Calculations on B2 AgSc [Pm3̄m] (uniaxial strain ε = +3% along [001]) with DFT-r2SCAN yield a resistivity–mean free path product in the basal plane of 10.55 10⁻¹⁶ Ω m², a ρλ product along [001] of 9.204 10⁻¹⁶ Ω m², an E_strained − E_unstrained of 3.050 meV/atom and a stress along the uniaxial loading direction (positive for tension) of 1.624 GPa.
With DFT-PBEsol, we obtain for ω-Ti a resistivity–mean free path product in the basal plane of 13.04 10⁻¹⁶ Ω m², a ρλ product along [001] of 14.26 10⁻¹⁶ Ω m² and an energy with respect to the hexagonal close-packed structure of -13.83 meV/atom.
With DFT-r2SCAN, we obtain for rock-salt NZr [Fm3̄m] ((001)-plane biaxial strain: +2.4%) a resistivity–mean free path product in the basal plane of 7.114 10⁻¹⁶ Ω m², a ρλ product along [001] of 6.633 10⁻¹⁶ Ω m², an E_strained − E_unstrained of 24.23 meV/atom and a mean in-plane normal stress in the tension-positive convention of 12.46 GPa.
With DFT-PBEsol, we obtain for MoW2 [P-3m1] a resistivity–mean free path product in the basal plane of 7.400 10⁻¹⁶ Ω m² and a ρλ product along [001] of 7.348 10⁻¹⁶ Ω m².
With DFT-r2SCAN, we obtain for L10 PdZn [P4/mmm] a resistivity–mean free path product in the basal plane of 14.68 10⁻¹⁶ Ω m² and a ρλ product along [001] of 7.363 10⁻¹⁶ Ω m².
With DFT-PBEsol, we obtain for tetragonal MoTa [P4/nmm] (lattice parameters set to WMo values) a resistivity–mean free path product in the basal plane of 6.572 10⁻¹⁶ Ω m² and a ρλ product along [001] of 7.298 10⁻¹⁶ Ω m².
With DFT-r2SCAN, we obtain for tetragonal Ge₄TaW [P4/mmm] a resistivity–mean free path product in the basal plane of 15.86 10⁻¹⁶ Ω m², a ρλ product along [001] of 44.06 10⁻¹⁶ Ω m², a Poisson's ratio ν_H in the Hill approximation of 0.180, a longitudinal sound velocity v_l (polycrystalline) of 5.610 km s⁻¹, a polycrystalline transverse sound velocity of 3.505 km s⁻¹ and a θ_D from elastic constants of 460.6 K.
With DFT-r2SCAN, we obtain for tetragonal AlCoCuTi [P4mm] a resistivity–mean free path product in the basal plane of 10.31 10⁻¹⁶ Ω m² and a ρλ product along [001] of 17.10 10⁻¹⁶ Ω m².